Computed values

GFN1-xTB (tight binding) predicts that Pb3SnSe4 (space group R-3m) (-1% biaxial strain in the (0001) plane) has an energy relative to the unstrained cell of 1.334 meV/atom and a mean in-plane stress, positive in tension of -0.872 GPa.

r2SCAN+D3(BJ) gives MoSTe (space group R3m) (-1% isotropic strain within the (0001) plane) an energy relative to the unstrained cell of 3.027 meV/atom and a mean in-plane stress, positive in tension of -2.193 GPa.

TPSS gives Au6PdMg (space group I4/mmm) (-2.4% isotropic strain within the (001) plane) (remark: doubtful) an energy relative to the unstrained cell of 7.928 meV/atom.

r2SCAN+D3(BJ) predicts that ordered Hf0.8Ti0.2SSe (space group P3m1) (+2% isotropic strain within the (0001) plane) has an energy relative to the unstrained cell of 8.963 meV/atom and a mean in-plane stress, positive in tension of 3.000 GPa.

DFT-PBEsol gives γ-H2CdO2 (+3% isotropic strain within the (001) plane) an energy relative to the unstrained cell of 3.611 meV/atom and a mean in-plane stress, positive in tension of 1.865 GPa.

DFT-r2SCAN gives AlAgTe2 (space group I-42d) (+0.8% isotropic strain within the (110) plane) an energy relative to the unstrained cell of 0.943 meV/atom and a mean in-plane stress, positive in tension of 0.611 GPa.

rev-vdW-DF2 gives rhombohedral WS2 (under uniaxial strain of +0.5% in the [1-100] direction) an energy relative to the unstrained cell of 0.259 meV/atom and a uniaxial stress, positive in tension of 1.119 GPa.

DFT-PBEsol predicts that TaLaBa2O6 (space group R-3) (under uniaxial strain of +0.8% in the [1-100] direction) (remark: doubtful: a reported test of magnetic order or of stability may not show what is said of it) has an energy relative to the unstrained cell of -0.802 meV/atom.

DFT-r2SCAN gives wurtzite MgSe (space group P63mc) (+1.2% isotropic strain within the (10-10) plane) an energy relative to the unstrained cell of 1.689 meV/atom and a mean in-plane stress, positive in tension of 0.880 GPa.

SevenNet-l3i5 (machine-learned potential) predicts that PtNiTe10 (space group C2/m) (+2% biaxial strain in (001), no Poisson relaxation) has an energy relative to the unstrained cell of 4.707 meV/atom and a mean in-plane stress, positive in tension of 1.194 GPa.

PET-OMat-S (machine-learned potential) predicts that Ag2BaGeSSe3 (space group P1) (under uniaxial strain of -2% in the [100] direction) has an energy relative to the unstrained cell of 1.266 meV/atom and a uniaxial stress, positive in tension of -0.750 GPa.

DFT-r2SCAN gives Bi3SbV4O16 (space group P2) (+1.6% isotropic strain within the (100) plane) an energy relative to the unstrained cell of 2.247 meV/atom and a mean in-plane stress, positive in tension of 1.894 GPa.

Stillinger-Weber (force field) gives zinc-blende ZnSe (space group F-43m) (+3.38% shear strain between [110] and [001]) an energy relative to the unstrained cell of 2.477 meV/atom and a shear stress of 1.040 GPa.

DFT-PBEsol gives SrGeF6 (space group Fm-3m) (+2.4% isotropic strain within the (111) plane) an energy relative to the unstrained cell of 2.429 meV/atom and a mean in-plane stress, positive in tension of 0.889 GPa.

SevenNet-0 (machine-learned potential) gives FePtNi10 (space group C2/m) (-0.8% uniaxial strain along [010]) an energy relative to the unstrained cell of 0.234 meV/atom and a uniaxial stress, positive in tension of -0.817 GPa.

DFT-r2SCAN predicts that GeSi2 (space group I-4m2) (ε = +2.4% along [001], all other strain components zero) has an energy relative to the unstrained cell of 5.534 meV/atom and a uniaxial stress, positive in tension of 3.638 GPa.

SevenNet-l3i5 (machine-learned potential) gives CoPtFeMn (space group Imm2) (under uniaxial strain of -1.2% in the [100] direction) an energy relative to the unstrained cell of -0.156 meV/atom and a uniaxial stress, positive in tension of 0.332 GPa.

PET-OMat-S (machine-learned potential) gives In4HgSb4Se (space group R3m) (under uniaxial strain of -0.8% in the [11-20] direction) an energy relative to the unstrained cell of 0.324 meV/atom and a uniaxial stress, positive in tension of -0.356 GPa.

GFN1-xTB (tight binding) predicts that In3GaN4 (space group I-42m) (+1% biaxial strain in the (001) plane) has an energy relative to the unstrained cell of 1.073 meV/atom and a mean in-plane stress, positive in tension of 1.065 GPa.

Stillinger-Weber (force field) gives Cd5ZnHg6Se4Te8 (space group Fmm2) ([100]–[010] shear strain: +2.4%) an energy relative to the unstrained cell of 0.864 meV/atom and a shear stress of 0.368 GPa.

DFT-r2SCAN gives ordered Mg0.5Zn0.5SnAs2 (space group I-4) (-1% isotropic strain within the (100) plane) an energy relative to the unstrained cell of 1.334 meV/atom and a mean in-plane stress, positive in tension of -0.817 GPa.

MACE-MPA-0 (machine-learned potential) gives wurtzite BeO (space group P63mc) ([11-20]–[1-100] shear strain: +3.6%) an energy relative to the unstrained cell of 3.731 meV/atom and a shear stress of 4.721 GPa.

MACE-MPA-0 (machine-learned potential) predicts that TiCaGe2O7 (space group C2) (-1% isotropic strain within the (001) plane) has an energy relative to the unstrained cell of 1.369 meV/atom and a mean in-plane stress, positive in tension of -1.717 GPa.

PET-OMat-S (machine-learned potential) gives GaFe3 (space group Immm) (ε = +2% along [010], all other strain components zero) an energy relative to the unstrained cell of 3.108 meV/atom and a uniaxial stress, positive in tension of 4.054 GPa.